formula; space group; method; result
DyFeAl; Amm2; GGA-PBE; cell volume V (Z = 8) 432.2 Å³
FeNi2; I4/mmm; EAM (force field); "cell volume V 66.87 Å³; number of formula units Z 2; volume per atom 11.14 Å³"
ZrTiHf2O8; C222; r²SCAN+D3(BJ)-ATM; cell volume V (24 atoms) 321.0 Å³
Ca2ZrSnO6; Fm-3m; GGA-PBE; "cell volume V 557.1 Å³; number of formula units Z 4"
LaPd4In6; I-42m; r²SCAN; "cell volume V 490.8 Å³; number of atoms in the cell 22; volume per atom 22.31 Å³"
zinc blende AlP; F-43m; r²SCAN+D3(BJ); "cell volume V 162.7 Å³; number of formula units Z 4"
Hf5Ta2TlPbB10; P3m1; r²SCAN; "cell volume V 239.0 Å³; number of formula units Z 1"
Rb2HgF4; Fd-3m; r²SCAN; "cell volume V (56 atoms) 1250 Å³; volume per atom 22.33 Å³"